Calculated properties

- Mo<sub>2</sub>TiTa (C2/m): SevenNet-0 (machine-learned potential) incompressibility 201 GPa
- ordered Ba<sub>0.75</sub>Sr<sub>0.25</sub>Po (Pm-3m): HSE06 incompressibility 28 GPa
- Cd<sub>2</sub>MgS<sub>2</sub>Te (P3m1): PBEsol incompressibility 50 GPa
- NiFeAcGe<sub>2</sub> (I-4m2): r2SCAN incompressibility 89 GPa
- AuGe2 (C2/c): r2SCAN incompressibility 70 GPa
- Ca3PBr2Cl (P4/mmm): PBEsol incompressibility 41 GPa
- ZnNiLa (P4/nmm): PBEsol incompressibility 59 GPa
- AuAsSe<sub>4</sub> (P-1): r²SCAN+rVV10 incompressibility 17 GPa
- Ru<sub>3</sub>MnTa<sub>2</sub> (P4/mmm): r2SCAN incompressibility 214 GPa
- ordered Mg<sub>0.5</sub>Cd<sub>0.5</sub>Se (I-42d): r²SCAN+rVV10 incompressibility 52 GPa
- cadmium tetraphosphide (P2<sub>1</sub>/c): r2SCAN incompressibility 64 GPa
- Th<sub>3</sub>C<sub>2</sub>O (Immm): r2SCAN incompressibility 156 GPa